{"formula": "Mn2Ge3O8", "sg": "C2/m", "xc": "r2SCAN+U", "oxygen 2p occupation number per atom": 5.1, "mean energy of the filled oxygen 2p states measured from the valence band edge [eV]": -4.01}
{"formula": "(101)-oriented BaFe2S3 surface", "sg": "Pm", "case": "top layer S, then Fe, from the bulk band edges", "xc": "r2SCAN meta-GGA", "surface ionization energy [eV]": 6.0}
{"formula": "CsMoO2F3", "sg": "Imma", "xc": "r2SCAN + SOC", "valence-band spin splitting [meV]": 0.00, "linear spin-splitting coefficient for holes [eV Å]": 0.00, "CB spin splitting [meV]": 0.00, "k-linear conduction-band spin-splitting coefficient [eV Å]": 0.00}
{"formula": "(100)-oriented V3Mo8 surface", "sg": "C2/m", "case": "9.4 Å slab", "xc": "r2SCAN meta-GGA", "work function φ [eV]": 4.3}
{"formula": "CsRb3Se2", "sg": "Pmc21", "xc": "r2SCAN+rVV10", "electron effective mass along [001] [m_0]": 0.29, "b-axis electron effective mass [m_0]": 0.29, "a-axis electron effective mass [m_0]": 0.30}
{"formula": "WMo3Te2Se6", "sg": "P3m1", "xc": "r2SCAN+rVV10", "mean on-site interatomic force constant (IFC) for W [N/m]": 348, "mean on-site interatomic force constant (IFC) for Mo [N/m]": 320, "mean on-site interatomic force constant (IFC) for Te [N/m]": 182, "mean on-site interatomic force constant (IFC) for Se [N/m]": 186}
{"formula": "HfVS4", "sg": "C2/m", "xc": "HSE06 hybrid DFT", "calculated band gap [eV]": 0.4}
{"formula": "ilmenite-type zinc metagermanate", "xc": "ensemble Monte Carlo (on r2SCAN's valleys corrected by HSE06)", "average electron velocity over the first 50 nm at 300 kV/cm [10⁷ cm/s]": 2.079, "electron drift velocity at 300 kV/cm [10⁷ cm/s]": 2.22}
{"formula": "cerium(III) zirconate pyrochlore", "xc": "r2SCAN+U", "G-modulus [GPa]": 81.1, "elastic modulus (E) [GPa]": 210, "Poisson's ratio (μ)": 0.29, "crystal density [g/cm^3]": 6.14, "bulk modulus of elasticity [GPa]": 170, "universal elastic anisotropy index": 0.01, "experiment": "density = 6.18 g/cm³ (pyrochlore)"}
{"formula": "InAl2GaBAs5", "sg": "Cm", "case": "+3% (001) biaxial strain", "xc": "DFT (PBEsol)", "lowest optical-branch frequency at the BZ center (negative for an imaginary mode) [cm⁻¹]": 53.37}
{"formula": "YRh2Zn", "sg": "P4/mmm", "xc": "r2SCAN meta-GGA", "yttrium 4d occupation number per atom": 2.3, "Y 4d-band center vs. E_F (occupied states) [eV]": -2.61, "rhodium 4d occupation number per atom": 8.6, "Rh 4d-band center vs. E_F (occupied states) [eV]": -1.94, "zinc 3d occupation number per atom": 9.9, "Zn 3d-band center vs. E_F (occupied states) [eV]": -6.85}
{"formula": "MgVSe2", "sg": "R-3m", "case": "bands: r2scan", "xc": "constrained RPA (on r2SCAN's bands without spin)", "Hubbard parameter U of the frontier d bands in the constrained random-phase approximation [eV]": 2.3, "Hund's exchange J_H of the frontier d bands from constrained RPA [eV]": 0.38, "U_cRPA/W for the frontier d states": 1.46, "energy cost of moving an electron between two ions divided by the hopping broadening of its orbitals": 1.99}
{"formula": "TaO(AsO4)", "sg": "C2", "xc": "r2SCAN meta-GGA", "volume per atom [Å3/atom]": 12}
{"formula": "palladium/silicon(100)", "xc": "r2SCAN meta-GGA", "energy per unit interface area [J m⁻²]": -3.88}
{"formula": "NASICON-type MnTi4(PO4)6", "xc": "r2SCAN+U", "bulk modulus B_0 [GPa]": 116}
{"formula": "YSb3O9", "sg": "Cmcm", "xc": "r2SCAN meta-GGA", "calculated smallest valence-to-conduction band separation at the same k-point [eV]": 2.45, "calculated energy gap including spin-orbit interaction [eV]": 2.46}
{"formula": "Co4Nb2O9", "sg": "P-3c1", "xc": "HSE06+D3", "remark": "D3 may have made this false", "calculated band gap [eV]": 3.4}
{"formula": "rhombohedral bismuth(01-12)/monoclinic zirconia(11-1)", "xc": "r2SCAN+rVV10", "minimum distance across the interface d_min [angstrom]": 2.53, "interfacial dipole energy [eV]": 0.03}
{"formula": "Ru3NiGa2", "sg": "P-3m1", "xc": "r2SCAN meta-GGA", "formation energy per atom [eV per atom]": -0.2}
{"formula": "LiSr4Bi3O12", "sg": "Im-3m", "xc": "MACE-MPA-0+D3(BJ) (machine-learned potential)", "bulk modulus B_0 [GPa]": 94}
{"formula": "Na4SnO3", "sg": "Cc", "case": "mobile holes (h⁺)", "xc": "r2SCAN + SOC", "thermoelectric power at room temperature and a carrier density of 1e+18 cm⁻³ [μV/K]": 618, "thermoelectric power at room temperature and a carrier density of 1e+19 cm⁻³ [μV/K]": 421, "thermoelectric power at room temperature and a carrier density of 1e+20 cm⁻³ [μV/K]": 230, "thermoelectric power at room temperature and a carrier density of 1e+21 cm⁻³ [μV/K]": 84}
{"formula": "Ta4WC2N3", "sg": "P3m1", "case": "neutral C interstitial, 40-atom cell", "xc": "BEEF-vdW", "remark": "doubtful: the average over energy may be far from the value at the Fermi level itself, and can even change the other way", "density of states within about 0.4 eV of the Fermi energy [states/eV per atom]": 0.252}
{"formula": "Cu2HgSiSe2S2", "sg": "Fmm2", "case": "point defect N(S), growth conditions giving the lowest defect formation energy", "xc": "r2SCAN with HSE06 band edges", "defect formation energy at mid-gap [eV]": 2.86}
{"formula": "(101)-oriented Pd5ZnSe surface", "sg": "P4/mmm", "case": "top layer a half-occupied layer of Pd, then Pd and Pd", "xc": "r2SCAN meta-GGA", "surface energy γ [J m⁻²]": 1.2}